First-principles data

compound & symmetry & system & theory & resistivity ρ at 300 K [micro-ohm cm] \\
\hline
C16 Zr2Ni & I4/mcm & on the lattice of Zr2Si & DFT-PBEsol & 93 \\
Ca2Pd2Ag & Immm & - & DFT-r2SCAN & 7 \\